crystal & symmetry & method & result \\
\hline
Be2YbSi2 & P4/nmm & r2SCAN meta-GGA & shortest Be–Si bond length 2.23 Å; shortest Yb–Be bond length 2.94 Å \\
WZn2O4 & C2/c & r²SCAN+U & shortest W–O bond length 1.78 Å; shortest Zn–O bond length 1.99 Å \\
Rb2Cd3SnP4 & Cm & r²SCAN+rVV10 & shortest Cd–P bond length 2.50 Å; shortest Sn–P bond length 2.53 Å; shortest Rb–P bond length 3.35 Å \\
rubicline (AlRbSi3O8) & - & r2SCAN meta-GGA & shortest Si–O bond length 1.59 Å; shortest Al–O bond length 1.74 Å; shortest Rb–O bond length 2.97 Å \\
Li2KSbS4 & I-42m & r2SCAN meta-GGA & shortest Sb–S bond length 2.34 Å; shortest Li–S bond length 2.54 Å; shortest K–S bond length 3.15 Å \\
SrPd12P6 & R-3m & r2SCAN meta-GGA & shortest Pd–P bond length 2.38 Å; shortest Sr–P bond length 3.62 Å \\
CsLiBr2 & P4/nmm & r²SCAN+rVV10 & shortest Li–Br bond length 2.48 Å; shortest Cs–Br bond length 3.57 Å \\
CdIn2SnAs4 & I-42m & r²SCAN+rVV10 & shortest Sn–As bond length 2.61 Å; shortest Cd–As bond length 2.64 Å; shortest In–As bond length 2.64 Å \\
BiAuSrBa & F-43m & r²SCAN+rVV10 & shortest Ba–Au bond length 3.51 Å; shortest Ba–Bi bond length 3.51 Å; shortest Sr–Au bond length 3.51 Å \\
InCuSc2 & P4/mmm & r2SCAN meta-GGA & shortest Sc–Cu bond length 2.81 Å; shortest Sc–In bond length 3.09 Å \\